Calculated properties

According to WC, BaHSBr (space group No. 186) has a volume of the unit cell of 227.1 Å³ and a number of formula units Z of 2.